Simulation summary

Q: What does DFT (PBEsol) give for RbTlSe in R3m (on the lattice of RbTlS)?
A: The lowest q = 0 optical phonon frequency ν_opt (minus sign if imaginary) is 71.87 cm⁻¹, the mean clamped-ion dielectric constant is 6.470 and the long-wavelength index of refraction (isotropic average) is 2.544.

Q: What does r2SCAN+rVV10 give for a freestanding sheet of Pb2CdI6 in P-31m (2 layers)?
A: The surface ionization potential (IP) is 6.54 eV.

Task: estimate the DFT (r2SCAN) result for LaCo4Ge6 in I-42m.
Answer: average La Bader charge 1.48 e, average Co Bader charge -0.26 e and average Ge Bader charge -0.07 e

Task: estimate the DFT (r2SCAN) result for Ba5LaPt4 in C2/m.
Answer: B0 26 GPa

Task: estimate the r2SCAN+U result for O3-type NaFeO2 (at 300 K).
Answer: ω at 50% κph accumulation (100 nm grains) 148 cm⁻¹ and ω at 90% κph accumulation (100 nm grains) 278 cm⁻¹

Q: What does r2SCAN+rVV10 give for Cs4AsH in C2/c?
A: The formation energy relative to the convex hull is 27 meV/atom, the atomisation energy per atom is 1.80 eV per atom and the density is 4.24 g/cm3.

Task: estimate the DFT (r2SCAN) result for SrBeTh2N4 in Cmcm.
Answer: formation energy relative to the convex hull 56 meV/atom, atomisation energy per atom 6.09 eV per atom, density 7.94 g/cm3 and formation energy with SOC -1.516 eV per atom

Q: What does SevenNet-0 (machine-learned potential) give for Hf3Se in Cmcm (on the lattice of Ti3Se) (remark: doubtful: it relaxed to a cell whose proportions differ from the given one's by over 8%; without LO-TO splitting)?
A: The maximum zone-center phonon frequency (no LO-TO splitting) is 225 cm⁻¹.